PBE+U predicts that AgCrMo3O8 in Cm (remark: another spin order may be lower) has a magnetic moment of 9.00 μB per formula unit.
PBEsol gives CsLi₂AsS₄ in I4̄2m a magnetic moment of 0.00 μB per formula unit.
GAM gives the Ru-Co compound RuCo₇ in Pmmm (remark: another spin order may be lower) a magnetic moment of 13.41 μB per formula unit.
rev-vdW-DF2 gives Sr₄Sm₄Ga₃AlO₁₆ in P1̄ (remark: 4f moments left out) a magnetic moment of 0.00 μB per formula unit.
r2SCAN predicts that the Hf-Os-Al compound Hf₄Os₅Al in P4/mmm has a magnetic moment of 0.00 μB per formula unit.
r2SCAN+rVV10 predicts that NaBa2GdTe4 in I-42d (remark: the magnetic order is undecided) has a magnetic moment of 7.00 μB per formula unit.
r2SCAN+U predicts that MnCrAsO₆ in P4₂nm has a magnetic moment of 0.00 μB per formula unit.
r2SCAN+rVV10 predicts that Bi3InSe6 in P21/m has a magnetic moment of 0.00 μB per formula unit.
r2SCAN+rVV10 gives Co2Ge in Pnma a magnetic moment of 1.69 μB per formula unit.
PBEsol gives tantalum niobium chromium nitride (Ta₃Nb₂CrN₆) in P3 (remark: another spin order may be lower) a magnetic moment of 1.15 μB per formula unit.
r2SCAN predicts that CaCoCrWSe₆ in P1 (remark: the magnetic order is undecided) has a magnetic moment of 0.14 μB per formula unit.
r2SCAN predicts that Ni₂₀Pt₄Ge₂₂BAs in P1 has a magnetic moment of 0.00 μB per formula unit.
PBEsol gives the Pd-Co-In compound Pd₂Co₃In₃ in P6̄2m (remark: another spin order may be lower) a magnetic moment of 4.04 μB per formula unit.
r2SCAN gives hafnium molybdenum nitride (Hf₂Mo₂N) in R3̄m a magnetic moment of 0.00 μB per formula unit.
r2SCAN predicts that barium iridium telluride (BaIrTe₃) in Cmcm has a magnetic moment of 0.00 μB per formula unit.
PBEsol+SOC gives the Sc-Co-Au compound Sc₃CoAu₂ in P4/mmm a magnetic moment of 0.47 μB per formula unit.